Simulation summary

At the LDA (VWN) level, trigonal WPbS2Se2 (space group P-3m1) shows an average DOS within approximately ±0.2 eV of the Fermi level of 0.378 states/eV per atom.
At the DFT (PBEsol) level, trigonal ordered Hf1.5Ti0.5BiP (space group P3m1) shows an average DOS within approximately ±0.2 eV of the Fermi level of 0.290 states/eV per atom.
At the vdW-DF level, tetragonal AlNi6Te2 (space group I4mm) (remark: doubtful: the average over energy may be far from the value at the Fermi level itself, and can even change the other way) shows an average DOS within approximately ±0.2 eV of the Fermi level of 0.616 states/eV per atom.
According to DFT (PBEsol), tetragonal ZnAgAu2 (space group P4/mmm) (at 12 GPa) has an average DOS within approximately ±0.2 eV of the Fermi level of 0.260 states/eV per atom and an average Fermi velocity of 12.06 10⁵ m/s.
At the r2SCAN meta-GGA level, tetragonal Ga5Cr2Ti (space group I4/mmm) (remark: not the ground state) shows an average DOS within approximately ±0.2 eV of the Fermi level of 0.381 states/eV per atom, an electron spin polarization in an energy window around EF of 16.36 % and a highest spin magnetic moment among all atomic sites of 3.451 μ_B.
At the r2SCAN meta-GGA level, hexagonal Tl3RuY3Ge2 (space group P-62m) shows an average DOS within approximately ±0.2 eV of the Fermi level of 0.272 states/eV per atom.
At the SCAN+rVV10 level, tetragonal GaNi5P (space group P4/mmm) shows an average DOS within approximately ±0.2 eV of the Fermi level of 0.171 states/eV per atom.
According to DFT (PBEsol), rhombohedral GaTi2N (space group R3m) has an average DOS within approximately ±0.2 eV of the Fermi level of 0.456 states/eV per atom, an average Fermi velocity of 3.396 10⁵ m/s, a modulus of rigidity (Hill average) of 117.8 GPa, an E_Hill of 286.9 GPa, an elastic modulus C11 of 328.2 GPa and an elastic modulus C12 of 80.99 GPa.
According to DFT (PBEsol), TlKIn2O2 (space group Cm) (at 6 GPa) has an average DOS within approximately ±0.2 eV of the Fermi level of 0.125 states/eV per atom.
According to HSE03, In2NSb (space group R3m) (remark: doubtful) has an average DOS within approximately ±0.2 eV of the Fermi level of 0.241 states/eV per atom and an average Fermi velocity of 5.004 10⁵ m/s.
At the DFT (PBEsol) level, a (10-10)-oriented film of Sn2Hf6Ge (approximately 13 Å thick, indexed in the unit cell of the ordered structure) shows an average DOS within approximately ±0.2 eV of the Fermi level of 0.834 states/eV per atom.
According to GAM, La2Ge2S (space group R-3m) has an average DOS within approximately ±0.2 eV of the Fermi level of 0.488 states/eV per atom.
According to r2SCAN-L, MoCu6Zn (space group P4/mmm) has an average DOS within approximately ±0.2 eV of the Fermi level of 0.725 states/eV per atom.
According to SCAN+rVV10, monoclinic Pt2NbS4Se2 (space group C2/m) (at 6 GPa) has an average DOS within approximately ±0.2 eV of the Fermi level of 0.434 states/eV per atom.
At the r2SCAN meta-GGA level, monoclinic ordered In0.6Al0.4P (space group C2/m) (biaxially strained by +1.2% in the (001) plane) shows an average DOS within approximately ±0.2 eV of the Fermi level of 0.420 states/eV per atom, an energy difference ΔE with respect to the unstrained lattice of 2.905 meV atom⁻¹ and an average in-plane normal stress (+ tensile, − compressive) of 1.966 GPa.
According to N12-SX, trigonal Ru2HfSc2 (space group P-3m1) has an average DOS within approximately ±0.2 eV of the Fermi level of 0.488 states/eV per atom.